First-principles data

[DFT-LDA] half-Heusler AsCoTi: polycrystalline shear modulus in the Voigt-Reuss-Hill approximation = 101.7 GPa, Young's modulus (Voigt–Reuss–Hill average) = 259.6 GPa, single-crystal elastic constant C11 = 324.1 GPa, single-crystal elastic constant C12 = 128.7 GPa, single-crystal elastic constant C44 = 104.4 GPa
[PET-OMAD-S (machine-learned potential)] alpha-zirconium monosilicide: polycrystalline shear modulus in the Voigt-Reuss-Hill approximation = 90.11 GPa, Young's modulus (Voigt–Reuss–Hill average) = 220.6 GPa, ν_H = 0.224, speed of sound (longitudinal, polycrystalline) = 6.649 km/s, aggregate shear-wave velocity V_S = 3.966 km/s, elastic-constant Debye temperature T_D = 505.4 K